- cesium lanthanum double tungstate (C2/c): r2SCAN meta-GGA energy above the ground-state hull 0.0 meV atom⁻¹, atomisation energy per atom 6.37 eV atom⁻¹, mass density 7.18 g/cm^3, formation energy per atom including spin-orbit coupling -2.753 eV atom⁻¹
- dicesium hexachloroiridate (3 3 1) (Fm3̄m), terminated by 2 Cl over CsCl: r2SCAN+rVV10 surface energy σ 0.2 J/m^2
- magnesium gallium oxide (R3m): r2SCAN meta-GGA αe 1.27, binding energy of the electron polaron 103 meV, polaron mass for electrons 0.36 m_0, Fröhlich polaron coupling constant for holes 3.95, polaron binding energy for holes 335 meV
- PtSiP2 (P-4m2): PET-OMat-S (machine-learned potential) bulk modulus B 115 GPa
- SrCd₂Sb₂ (P3̄m1): HSE06+SOC intrinsic conductivity per unit relaxation time (σ/τ) at T = 300 K 0.00053 ×10¹⁸ per Ω m s, intrinsic conductivity per unit relaxation time (σ/τ) at T = 600 K 0.076 ×10¹⁸ per Ω m s, intrinsic conductivity per unit relaxation time (σ/τ) at T = 900 K 0.53 ×10¹⁸ per Ω m s
- Tl2O3 (Ia-3): r2SCAN meta-GGA K/G 3.80, longitudinal sound velocity vL 4.14 km s⁻¹, transverse sound velocity 1.83 km s⁻¹, Debye velocity 2.06 km s⁻¹, Debye temperature 249 K, glass limit of κ_lat 0.72 W m-1 K-1
- MgNiPtO₄ (Imma): r2SCAN+U energy above the ground-state hull 4 meV atom⁻¹, mass density 7.33 g/cm^3, formation energy per atom including spin-orbit coupling -1.564 eV atom⁻¹
- silver(I) cyanide (R3m): r2SCAN+rVV10 basal-plane hole effective mass 1.8 m_0, effective mass of holes in the c direction 1.0 m_0
- Ti4CuGe3 (I4/mcm): r2SCAN meta-GGA average Bader volume of Ti 11.5 Å³, average Bader volume of Cu 13.5 Å³, average Bader volume of Ge 20.9 Å³
- Sr2TbCu2GaO7 (Ima2), at 600 K: r2SCAN meta-GGA cubic anharmonic force as a percentage of the harmonic force at classical thermal displacements 26, percentage of the inverse lifetime of heat-carrying phonons due to four-phonon collisions 16, percentage contribution of tunneling to thermal conductivity 37
- amorphous 57TiO₂-43TeO₂ (mol%): r2SCAN+rVV10 (remark: a learned potential made the glass) ρ 4.699 g/cm^3, tensile modulus 72.785 GPa, average cation CN 4.845, mean bond length 1.936 Å, formation energy per atom (E_form) -2.342 eV atom⁻¹
- MgZn₃S₂Se₂ (Pm): PET-MAD-S 1.6 (machine-learned potential) min. optical phonon freq. at Γ (imag. as negative) 59.96 1/cm
- CoNiPt (I4mm): r2SCAN+SOC spin magnetisation 0.95 T
- IrSi₃P₃ (P2₁), n-type conduction: HSE06+SOC 600 K Seebeck coefficient when doped to 1e+18 carriers per cubic centimeter -635 uV/K, 600 K Seebeck coefficient when doped to 1e+19 carriers per cubic centimeter -438 uV/K, 600 K Seebeck coefficient when doped to 1e+20 carriers per cubic centimeter -248 uV/K, 600 K Seebeck coefficient when doped to 1e+21 carriers per cubic centimeter -91 uV/K
- Ca₃Cu₄Ge₄ (Immm): r2SCAN meta-GGA interband imaginary permittivity ε″ at 0.5 eV 46, interband imaginary permittivity ε″ at 0.75 eV 38, interband imaginary permittivity ε″ at 1 eV 21, interband imaginary permittivity ε″ at 1.25 eV 14, interband imaginary permittivity ε″ at 1.5 eV 10, interband imaginary permittivity ε″ at 2 eV 8.4
- Ag₃Sn (I4/mmm): r2SCAN meta-GGA Re εr at 633 nm wavelength -10, absorptive part ε2 of the complex permittivity for 633 nm light 16
- dilithium cuprate (1 0 3) (Immm), terminated by Li over O, from the bulk band edges: r2SCAN meta-GGA surface IP 4.4 eV
- Y₂C (0001) deposited on monoclinic ZrO₂ (110): r2SCAN+rVV10 (remark: this method failed a lab check: work of separation) separation work 1.70 J/m^2
- Ti₃Pt₂Ni (P2₁/m): r2SCAN meta-GGA (remark: doubtful: it relaxed to a cell whose proportions differ from the given one's by over 8%) bulk modulus B 166 GPa
- CaTi2Pd9 (P4/mmm): r2SCAN meta-GGA Re εr at 633 nm wavelength -4.8, absorptive part ε2 of the complex permittivity for 633 nm light 38
- InSiTe3 (C2/m), I on Te's site, site 4i at 0.25 0 0.26: r2SCAN+rVV10 with HSE06 band edges (remark: further charges may be stable) (0/+1) donor level above the valence band 1.07 eV, donor ionization energy (0/+1) 0.03 eV
- PuP₂O₆F₂ (C2/m): r2SCAN+rVV10 exfoliation energy 16.3 meV Å⁻², E_exfoliation 42 meV atom⁻¹, monolayer E_vac − E_VBM 7.45 eV
- RbCuPuTe₃ (Cmcm): r2SCAN+rVV10 effective mass of holes in the c direction 1.3 m_0, hole effective mass along the a axis 1.6 m_0
- CaGd2Po4 (P2/m): r2SCAN+rVV10 average Bader volume of Ca 15.1 Å³, average Bader volume of Gd 19.7 Å³, average Bader volume of Po 50.9 Å³